Calculated properties

Task: estimate the r2SCAN with spin–orbit coupling result for SbSBr (space group Pnma).
Answer: Seebeck coefficient α at 900 K without doping -660 μV/K

Q: What does r2SCAN+rVV10 with HSE06 band edges give for SiO2(001) (I-42d) covered by cubic YPt2(100) (remark: this method failed a lab check: a barrier's change between two metals on one substrate)?
A: The n-SBH is 1.90 eV and the p-SBH is 5.93 eV.

Task: estimate the DFT-r2SCAN result for monoclinic Li4SeO5 (space group No. 15).
Answer: 46 component of the elastic stiffness tensor in Voigt notation -17.6 GPa

Q: What does r2SCAN+rVV10 give for NiS2 (space group R-3m)?
A: The ε″ (interband, 0.5 eV) is 2.2, the ε″ (interband, 0.75 eV) is 9.7, the ε″ (interband, 1 eV) is 14, the ε″ (interband, 1.25 eV) is 25, the ε″ (interband, 1.5 eV) is 25 and the ε″ (interband, 2 eV) is 24.

Task: estimate the r2SCAN+rVV10 result for Ag2CdGeTe3Se (space group Cm) (at 300 K).
Answer: κ_lat (a axis) 0.63 W m-1 K-1, lattice thermal conductivity along the b axis 0.63 W m-1 K-1 and phonon thermal conductivity parallel to c 0.49 W m-1 K-1

Task: estimate the DFT-r2SCAN result for monoclinic Ta4WC5 (space group No. 12).
Answer: ΔH_f -0.55 eV per atom

Task: estimate the DFT-r2SCAN result for the (001) face of monoclinic Sr5W3O14 (space group No. 9) (terminated by Sr over Sr and O, from the bulk band edges).
Answer: surface electron affinity χ 1.04 eV

Q: What does DFT-r2SCAN give for the (011) face of orthorhombic CuPdRhS4 (space group No. 74) (terminated by a half layer of Pd over Cu)?
A: The Δz of surface Pd (positive away from the slab center) is -0.21 Å.

Q: What does DFT-r2SCAN give for tetragonal Ba5Ga2Ge (space group No. 140)?
A: The absolute value of the nuclear quadrupole coupling constant of germanium is 13.0 MHz and the maximum germanium nuclear quadrupole resonance (NQR) frequency is 2.16 MHz.

Task: estimate the DFT-r2SCAN result for Ca3UO6 (space group P21/c).
Answer: G 52.8 GPa, Young modulus 137 GPa, Poisson ratio (ν) 0.30, volumetric mass density 5.34 g/cc, incompressibility K 111 GPa and A^U 0.19

When Bi2O3 (P21/c) is measured, the cohesive energy is 1735.6 kJ/mol, or 3.5977 eV per atom (298.15 K, enthalpy of atomisation at 298 K) and the formation enthalpy is -573.9 kJ/mol, or -1.19 eV/atom. When Bi2O3 (bismite, P21/c) is measured, the density is 9.37 g/cm³.
Task: estimate the DFT-r2SCAN result for triclinic Bi2O3 (space group No. 1).
Answer: E_hull 51 meV atom⁻¹, cohesive energy 3.85 eV per atom, volumetric mass density 8.92 g/cc and formation energy E_f calculated with spin–orbit coupling (SOC) -1.060 eV per atom

Task: estimate the DFT-r2SCAN result for orthorhombic ordered Sr0.75Ca0.25O (space group No. 65).
Answer: G 63.3 GPa, Young modulus 156 GPa, Poisson ratio (ν) 0.23, volumetric mass density 4.66 g/cc, incompressibility K 98.1 GPa and A^U 0.03